Computed values

AlP3N3HBr4Cl6 (space group P-1) was studied in r2SCAN+rVV10, where its elastic constant (C11) equals 15.8 GPa, its elastic constant (C12) equals 7.0 GPa, its elastic constant (C13) equals 3.1 GPa, its elastic constant (C22) equals 17.9 GPa, its elastic constant (C23) equals 6.2 GPa and its elastic constant (C33) equals 16.7 GPa.
Ni3B(011) [Pnma]/ZnS(110) [F-43m] was studied in r2SCAN+rVV10, where its shortest distance across equals 2.14 Å and its interface dipole equals -0.03 eV.